{"compound": "LiEuH3", "space_group": "#221", "method": "r2SCAN", "average on-site force constant of Li [N/m]": 78, "average on-site force constant of Eu [N/m]": 76, "average on-site force constant of H [N/m]": 45}
{"compound": "4H-BaMnO3", "method": "r2SCAN+U", "average on-site force constant of Ba [N/m]": 118, "average on-site force constant of Mn [N/m]": 402, "average on-site force constant of O [N/m]": 181}
{"compound": "Rb2BaPt2(CN)8", "space_group": "#123", "method": "r2SCAN", "average on-site force constant of Rb [N/m]": 20, "average on-site force constant of Ba [N/m]": 76, "average on-site force constant of Pt [N/m]": 433, "average on-site force constant of C [N/m]": 746, "average on-site force constant of N [N/m]": 626}
{"compound": "TlGaSe2", "space_group": "#140", "method": "r2SCAN+rVV10", "average on-site force constant of Tl [N/m]": 29, "average on-site force constant of Ga [N/m]": 147, "average on-site force constant of Se [N/m]": 104}
{"compound": "CdInSbS", "space_group": "R3m", "method": "r2SCAN+rVV10", "average on-site force constant of Cd [N/m]": 64, "average on-site force constant of In [N/m]": 140, "average on-site force constant of Sb [N/m]": 152, "average on-site force constant of S [N/m]": 96}
{"compound": "CoSnS", "space_group": "P21/c", "method": "r2SCAN", "average on-site force constant of Co [N/m]": 216, "average on-site force constant of Sn [N/m]": 140, "average on-site force constant of S [N/m]": 191}
{"compound": "Cs2PbO3", "space_group": "#63", "method": "r2SCAN", "average on-site force constant of Cs [N/m]": 39, "average on-site force constant of Pb [N/m]": 332, "average on-site force constant of O [N/m]": 119}
{"compound": "SrAu2Si2", "space_group": "#139", "method": "r2SCAN", "average on-site force constant of Sr [N/m]": 84, "average on-site force constant of Au [N/m]": 62, "average on-site force constant of Si [N/m]": 114}
{"compound": "Cs6Cr2O7", "space_group": "#14", "method": "r2SCAN+U", "average on-site force constant of Cs [N/m]": 41, "average on-site force constant of Cr [N/m]": 499, "average on-site force constant of O [N/m]": 160}
{"compound": "SrAl2Se4", "space_group": "#66", "method": "r2SCAN+rVV10", "average on-site force constant of Sr [N/m]": 55, "average on-site force constant of Al [N/m]": 178, "average on-site force constant of Se [N/m]": 125}
{"compound": "LiFeAs", "space_group": "#129", "method": "r2SCAN", "average on-site force constant of Li [N/m]": 31, "average on-site force constant of Fe [N/m]": 143, "average on-site force constant of As [N/m]": 134}
{"compound": "ZnFeF4", "space_group": "#65", "method": "r2SCAN+U", "average on-site force constant of Zn [N/m]": 171, "average on-site force constant of Fe [N/m]": 196, "average on-site force constant of F [N/m]": 108}
{"compound": "Rb2TiF6", "space_group": "#186", "method": "r2SCAN", "average on-site force constant of Rb [N/m]": 35, "average on-site force constant of Ti [N/m]": 511, "average on-site force constant of F [N/m]": 119}
{"compound": "Zn3MnS4", "space_group": "#156", "method": "r2SCAN", "average on-site force constant of Zn [N/m]": 108, "average on-site force constant of Mn [N/m]": 121, "average on-site force constant of S [N/m]": 148}
{"compound": "La3MoO6", "space_group": "R-3", "method": "r2SCAN+U", "average on-site force constant of La [N/m]": 205, "average on-site force constant of Mo [N/m]": 303, "average on-site force constant of O [N/m]": 130}
{"compound": "Ba3Cu2RuO9", "space_group": "#164", "method": "r2SCAN", "average on-site force constant of Ba [N/m]": 118, "average on-site force constant of Cu [N/m]": 170, "average on-site force constant of Ru [N/m]": 461, "average on-site force constant of O [N/m]": 113}
{"compound": "Na4LiCe3Se8", "space_group": "R-3m", "method": "r2SCAN+rVV10", "average on-site force constant of Na [N/m]": 29, "average on-site force constant of Li [N/m]": 11, "average on-site force constant of Ce [N/m]": 141, "average on-site force constant of Se [N/m]": 67}
{"compound": "Sr3InCrO6", "space_group": "#167", "method": "r2SCAN+U", "average on-site force constant of Sr [N/m]": 126, "average on-site force constant of In [N/m]": 255, "average on-site force constant of Cr [N/m]": 377, "average on-site force constant of O [N/m]": 153}
{"compound": "Ca2Ti7O16", "space_group": "R-3", "method": "r2SCAN", "average on-site force constant of Ca [N/m]": 126, "average on-site force constant of Ti [N/m]": 318, "average on-site force constant of O [N/m]": 219}
{"compound": "BaSn2O3", "space_group": "#63", "method": "r2SCAN", "average on-site force constant of Ba [N/m]": 74, "average on-site force constant of Sn [N/m]": 227, "average on-site force constant of O [N/m]": 143}
{"compound": "matlockite-type TbOCl", "method": "r2SCAN", "average on-site force constant of Tb [N/m]": 213, "average on-site force constant of O [N/m]": 200, "average on-site force constant of Cl [N/m]": 66}
{"compound": "BaPbGeO4", "space_group": "P212121", "method": "r2SCAN", "average on-site force constant of Ba [N/m]": 107, "average on-site force constant of Pb [N/m]": 136, "average on-site force constant of Ge [N/m]": 559, "average on-site force constant of O [N/m]": 196}
{"compound": "alpha-MnSe", "method": "r2SCAN", "average on-site force constant of Mn [N/m]": 55, "average on-site force constant of Se [N/m]": 84}
{"compound": "MgAl2O4", "space_group": "P3m1", "method": "r2SCAN", "average on-site force constant of Mg [N/m]": 239, "average on-site force constant of Al [N/m]": 339, "average on-site force constant of O [N/m]": 279}